DFT results

- CaCuMnSe3 (space group P21/m): r2SCAN PDOS(E$_F$) of calcium 3d orbitals per eV per atom of Ca 0.15, PDOS(E$_F$) of copper 3d orbitals per eV per atom of Cu 0.39, PDOS(E$_F$) of manganese 3d orbitals per eV per atom of Mn 0.48, PDOS(E$_F$) of selenium 4p orbitals per eV per atom of Se 0.62
- tetragonal Ag$_4$TeS$_4$ (space group I4/m): r2SCAN PDOS(E$_F$) of silver 4d orbitals per eV per atom of Ag 0.28, PDOS(E$_F$) of tellurium 5s orbitals per eV per atom of Te 0.21, PDOS(E$_F$) of tellurium 5p orbitals per eV per atom of Te 0.34, PDOS(E$_F$) of sulfur 3p orbitals per eV per atom of S 0.78